Simulation summary

formula; space group; case; method; remark; result
monoclinic Cl₆TlU; C2/m, monoclinic; -; r²SCAN+U; -; absolute value of the spin moment μ_S at the U site (SOC included) 1.02 μ_B
rhombohedral perovskite lanthanum aluminate; -; complex formed by nitrogen on the oxygen site and strontium on the lanthanum site; hybrid DFT (HSE06); the host may rearrange around N_O–Sr_La(+1); M_tot (q = +1) 1 μ_B
orthorhombic Ag₃Ba₂Pd; Fmmm, orthorhombic; -; DFT (r2SCAN); -; "V_zz at the Pd nucleus 6.44 ×10²¹ V/m²; asymmetry parameter of the electric field gradient at Pd 0.12; absolute value of the nuclear quadrupole coupling constant of palladium 103 MHz; highest Pd NQR frequency 30.7 MHz"
tetragonal Co₄PdPt₃; I4/mmm, tetragonal; -; HSEsol; doubtful: it relaxed to a cell whose proportions differ from the given one's by over 8%; "density of states within about 0.2 eV of the Fermi energy 0.336 states/eV per atom; spin polarization around the Fermi energy -40.71 %; largest local spin magnetic moment μ_spin 2.417 μ_B"
orthorhombic Ca₂O₄Ti; Pnma, orthorhombic; electrons; r²SCAN + spin-orbit coupling; -; "maximum S²σ/τ at room temperature 4.0 ×10¹⁰ W/(m K² s); maximum S²σ/τ at 600 K 9.1 ×10¹⁰ W/(m K² s); maximum S²σ/τ at 900 K 13 ×10¹⁰ W/(m K² s)"
bulk Janus 2H-molybdenum sulfide selenide; -; at 600 K; r²SCAN+rVV10; -; "median group velocity of heat-carrying phonons along the direction of lowest thermal conductivity 1.5 km s⁻¹; median lifetime of the phonons responsible for heat conduction along the hardest heat-flow direction 46 ps"
Zr6C5; C2/m; -; DFT (r2SCAN); -; "L* 72; CIELAB red-green coordinate a* -1; CIELAB b* (+ yellow, − blue) 1; chroma C* 1"
monoclinic Cl₆K₂NaNp; P2₁/c, monoclinic; -; r²SCAN+U; -; mean atomic volume 29.5 Å^3/atom
Rb2LiVBr6; C2/m; -; r²SCAN+U+rVV10; -; "V_zz at the Rb nucleus 1.59 ×10²¹ V/m²; asymmetry parameter of the electric field gradient at Rb 0.15; absolute value of the nuclear quadrupole coupling constant of rubidium 5.12 MHz; highest Rb NQR frequency 2.57 MHz; V_zz at the Li nucleus 0.025 ×10²¹ V/m²; asymmetry parameter of the electric field gradient at Li 0.07"
Pb in place of Ge or Si at the interface of Si0.5Ge0.5 on Si(111); -; 0.65×10¹⁴ per cm²; DFT (r2SCAN); the alloy is an ordered stand-in; "segregation energy from bulk Si -0.04 eV; interfacial segregation energy relative to bulk Si₀.₅Ge₀.₅ -0.11 eV; band line-up shift (Si₀.₅Ge₀.₅ minus Si) 0.00 eV"
monoclinic Ga₂O₉V₄; C2/c, monoclinic; -; r²SCAN+U; -; "maximum local spin magnetic moment μ_spin within a sphere 1.51 μ_B; total energy of the lowest non-AM ordering minus that of the lowest AM ordering -5.1 meV per magnetic atom"
La6NiAu2N; P21/c; -; DFT (r2SCAN); -; mean atomic volume 27.7 Å^3/atom